Compound & Space group & Case & Theory & Result \\
\hline
Ba$_3$Sc(CO$_3$)F$_7$ & Cmcm, orthorhombic & H interstitial & r²SCAN with HSE06 band edges & transition level above valence band (+1/-1) 4.29 eV; transition level below conduction band (+1/-1) 2.86 eV \\
YSc$_2$SiC & P4/mmm, tetragonal & - & r²SCAN & colour CIELAB (L*) 72; colour CIELAB (a*) 0.00; colour CIELAB (b*) 2; colour CIELAB (C*) 2 \\